Compound, Symmetry, Theory, Result
C6H4N2O4, P21/c, r2SCAN+rVV10, incompressibility 16 GPa
TlMgScCl6, P312, DFT-HSE06, mean atomic volume 30 Å3/atom